DFT results

DFT-HSE06 gives SnSiGeSe6 [C2] an energy of mixing from SnGe2Se6 and SnSi2Se6 in the C2/c structure of -1.191 meV/atom.